Computed values

Formula; Space group; Method; Photon energy at which the direct absorption coefficient reaches 1 μm⁻¹ [eV]; Calculated absorption onset energy minus bandgap [eV]; Photon energy at which the direct absorption coefficient reaches 10 μm⁻¹ [eV]; Direct absorption coefficient at 589 nm [per μm]; Ideal PCE at 0.5 μm absorber thickness (direct transitions only) [%]
MgZn3F8; Cm; r²SCAN shifted to the HSE06 gap; 7.45; 0.88; 8.16; 0.00; 0.0
LiOH·H₂O; No. 12; r²SCAN+rVV10 shifted to the HSE06 gap; 7.01; 0.20; 7.91; 0.00; 0.0
BaSrNi₂O₆; No. 187; r²SCAN+U shifted to the HSE06 gap; 3.29; 0.19; 3.61; 0.00; 2.2
Hg₃CdCl₈; No. 166; r²SCAN+rVV10 shifted to the HSE06 gap; 3.99; 0.58; 4.57; 0.00; 0.2
RbLa(NH₂)₄; No. 15; r²SCAN shifted to the HSE06 gap; 4.23; 0.38; 5.52; 0.00; 0.0
La₆Ga₁₁NbO₂₈; No. 5; r²SCAN shifted to the HSE06 gap; 5.09; 0.05; 5.26; 0.00; 0.0
CsCo(SeO₄)₂; No. 2; r²SCAN+U shifted to the HSE06 gap; 2.94; 0.12; 3.23; 0.00; 5.2
Sr2InNbO6; C2/m; r²SCAN shifted to the HSE06 gap; 5.43; 0.27; 5.50; 0.00; 0.0
C14H28N12O10; P-1; r²SCAN+rVV10 shifted to the HSE06 gap; 5.71; 0.02; 5.75; 0.00; 0.0
MgGa2SnO6; R3; r²SCAN shifted to the HSE06 gap; 4.51; 0.21; 5.25; 0.00; 0.0
KTl₂Sc₃F₁₂; No. 166; r²SCAN shifted to the HSE06 gap + SOC; 6.72; 0.18; 6.79; 0.00; 0.0
CaFeP2O7; P21/c; r²SCAN+U shifted to the HSE06 gap; 5.74; 1.62; 7.27; 0.00; 0.0